DFT (r2SCAN) gives Cs8Sn7TeI8O48 (space group No. 143) a unit cell volume (72 atoms) of 1334 Å³ and a volume per atom of 18.53 Å³.

HSEsol gives Y2PtAg (space group No. 38) a unit cell volume of 181.4 Å³ and a number of formula units Z of 2.

DFT (r2SCAN) gives Tl2Nb3Se6 (space group No. 155) a unit cell volume (hexagonal axes) of 812.8 Å³ and a number of atoms in the cell of 33.

HSEsol predicts that ZnCo2O4 (space group Fd-3m) has a unit cell volume (Z = 8) of 507.9 Å³.

DFT (r2SCAN) predicts that Ac5SnTe4 (space group I4/m) has a unit cell volume (20 atoms) of 768.8 Å³.

r2SCAN+D4 gives WMoSe4 (space group No. 187) a unit cell volume of 136.1 Å³ and a number of formula units Z of 1.

r2SCAN+rVV10 gives CaHBO3 (space group No. 4) a unit cell volume of 126.4 Å³ and a number of atoms in the cell of 12.

DFT-PBEsol gives La2Ru4ZnSn3 (space group P-4m2) a unit cell volume of 208.1 Å³ and a number of atoms in the cell of 10.